Calculated properties

compound; space group; system; method; remark; result; lab value
HfCuAu; P4/mmm; -; DFT-r2SCAN; -; "colour CIELAB (L*) 76; colour CIELAB (a*) 0.00; colour CIELAB (b*) 2; colour CIELAB (C*) 2"; -
VMoTaO6; P-42_1m, no. 113; (1 0 1) facet, 8.3 Å slab; WC; -; surface electron affinity 4.5 eV; -
non-crystalline Al-N (50 at.% N, balance Al); -; Cl in an interstitial position (Cl_i), site-averaged; DFT-r2SCAN; "the same calculation in HSE06 failed its lab check in oxides; a learned potential made the glass"; "transition level above valence band (+1/0) 0.40 eV; transition level above valence band (0/-1) 0.66 eV; transition level above valence band (+1/-1) 0.53 eV"; -
ML α-In2Se3 (octahedral In down) on a TaSe2 electrode; -; -; r²SCAN+rVV10 with HSE06 band edges; this method failed a lab check: a barrier's change between two contacts, against spectra; "electron barrier 0.245 eV; hole barrier 1.292 eV"; -
Na3LiI4; Cmmm, no. 65; -; r²SCAN+rVV10; -; "energy above hull 8 meV/atom; cohesive energy 2.79 eV/atom; density 3.88 g/cm³; formation energy with spin-orbit coupling -1.422 eV/atom"; -
CuNiCo4Se8; F-43m, no. 216; -; DFT-r2SCAN; metallic, and in good metals electrons carry most of the heat; "bulk over shear modulus 2.65; longitudinal sound speed 4.83 km/s; transverse sound speed 2.42 km/s; mean sound speed 2.71 km/s; Debye temperature 312 K; minimum lattice thermal conductivity 0.80 W/(m K)"; -
BaHoFe2O5; Pmma, no. 51; -; r²SCAN+U; -; "bulk over shear modulus 2.26; longitudinal sound speed 5.69 km/s; transverse sound speed 3.00 km/s; mean sound speed 3.35 km/s; Debye temperature 425 K; minimum lattice thermal conductivity 1.2 W/(m K)"; -
MgCdZnTe3; Imm2, no. 44; (1 0 0) facet, 8.9 Å slab; HSEsol+SOC; -; calculated band gap 2.3 eV; -
α-Gd2NCl3; -; (1 0 0) facet, terminated by Cl over Gd; DFT-r2SCAN; -; surface energy 0.4 J/m2; -
ScZrPdPt; F-43m, no. 216; -; DFT-r2SCAN; -; "Poisson ratio 0.41; density 9.97 g/cm³; hydrostatic bulk modulus 141 GPa"; -
Sc4GeC2S; P-6m2, no. 187; -; DFT-r2SCAN; -; "electrons per atom (filled shells, C 2p) 3.5; band centre from the Fermi level (filled shells, C 2p) -1.77 eV; electrons per atom (filled shells, S 3p) 4.8; band centre from the Fermi level (filled shells, S 3p) -3.86 eV"; -
C7H7Ag2BrO8S; P-1, no. 2; -; r²SCAN+rVV10; -; calculated band gap 2.7 eV; -
C28H22Ag2Cl2O8; P-1, no. 2; -; DFT-HSE06; -; calculated band gap 2.6 eV; -
cubic InAs(111)A on a hexagonal WSe2(0001) substrate; -; -; r²SCAN+rVV10; -; "work of separation 0.343 J/m²; shortest distance across 3.40 Å; interface dipole 0.147 eV"; -
Cu3FeS4; I-42m, no. 121; -; DFT-r2SCAN; -; "elastic constant (C11) 105 GPa; elastic constant (C12) 76.1 GPa; elastic constant (C13) 76.4 GPa; elastic constant (C33) 101 GPa; elastic constant (C44) 29.6 GPa; elastic constant (C66) 31.0 GPa"; -
Sr2Ir3O8; C2/m, no. 12; -; DFT-r2SCAN; -; calculated least direct gap 0.34 eV; -
Zr6Pt2P; P-62m, no. 189; -; DFT-r2SCAN; -; calculated band gap 0.0 eV; -
CuGa0.5Al0.5Se2; I-42d, no. 122; random alloy; DFT-HSE06; -; "calculated band gap with spin-orbit coupling 1.73 eV; calculated gap bowing 0.26 eV"; undoped CuAl0.5Ga0.5Se2 (alloy): band gap = 2.21 eV (single crystal, 10 K, from A exciton series, wavelength-modulated reflectivity)
HfGa5; Cmmm, no. 65; cell parameters taken from HfAl5; DFT (LDA); -; density of states within about 0.2 eV of the Fermi level 0.455 states/eV per atom; -
CsCdAsSe3; P2_1/c, no. 14; Ba on the Cs site (BaCs), at the chemical potential limit most favorable to the defect; r²SCAN+rVV10 with HSE06 band edges; -; formation energy with Fermi level in mid gap 1.30 eV; -
CdC2O4; P2_1/c, no. 14; -; DFT-HSE06; -; calculated band gap 5.1 eV; -
Cs2KRhCl6; Fm-3m, no. 225; -; DFT (LDA); -; calculated smallest direct gap 1.502 eV; -
tetragonal BaWO4; -; initially I41/a; DFT-PBEsol; -; volume 16 Å³/atom; -
trigonal La2O3(0001) on a monoclinic Lu2SiO5(10-1) substrate; -; -; r²SCAN+rVV10; -; "work of separation 1.31 J/m²; shortest distance across 2.06 Å; interface dipole -1.25 eV"; -